Simulation summary

Task: estimate the r2SCAN meta-GGA result for CaLa3Al2 (Pmc21).
Answer: net magnetic moment μ 0.05 μB/atom

Task: estimate the r2SCAN+rVV10 with HSE06 band edges result for the LiI(100) (Fm-3m)/ErNiSb(110) (F-43m) heterojunction (remark: 4f levels left out).
Answer: valence band offset ΔE_v (positive if lower in ErNiSb) -3.79 eV and conduction band offset ΔE_c (positive if lower in ErNiSb) 0.774 eV

Task: estimate the r2SCAN + SOC result for mobile electrons in cyclopentadienylzirconium tribromide (ZrC₅H₅Br₃) (P-1) (remark: The electrons are so heavy that they may hop rather than move in bands, which the calculation assumes).
Answer: maximum power factor divided by relaxation time at 300 K 3.4 ×10¹⁰ W/(m K² s), maximum power factor divided by relaxation time at 600 K 2.5 ×10¹⁰ W/(m K² s) and maximum power factor divided by relaxation time at 900 K 1.9 ×10¹⁰ W/(m K² s)

Task: estimate the r2SCAN+rVV10 result for In₂GeTe (I-42d) (at 600 K).
Answer: lattice thermal conductivity 2.2 W m-1 K-1, lattice thermal conductivity κ_pure of isotopically pure material 2.3 W m-1 K-1, κ_L at 100 nm grain size 1.5 W m-1 K-1, thermal diffusivity of the lattice 1.8 mm²/s, C_V/V 1.27 MJ/(m³ K) and heat-capacity-weighted anharmonic phonon linewidth as a percentage of frequency 2.8

Q: What does r2SCAN meta-GGA give for HfTiN (Cmmm)?
A: The R(450 nm) is 46 %, the R(550 nm) is 46 %, the R(633 nm) is 47 % and the R(650 nm) is 47 %.

Q: What does r2SCAN, for the best-conducting or the mean polarisation give for Y₂Fe₂Ni₁₅ (R-3m)?
A: The first plasmon energy E_p (best-conducting or mean polarisation) is 8.71 eV.

Task: estimate the r2SCAN meta-GGA result for MgTe₂O₅ (Pbcn).
Answer: effective LO phonon energy ħω_LO 52 meV

Q: What does r2SCAN meta-GGA give for NaLiTi₃O₇ (Fmmm)?
A: The EFG tensor eigenvalue V_zz for Na is -0.66 ×10²¹ V/m², the electric field gradient asymmetry η at the sodium nucleus is 0.17, the magnitude of e²qQ/h at the Na site is 1.65 MHz, the highest zero-field quadrupole resonance frequency of the Na nuclei is 0.830 MHz, the EFG tensor eigenvalue V_zz for Li is -0.086 ×10²¹ V/m² and the electric field gradient asymmetry η at the lithium nucleus is 0.76.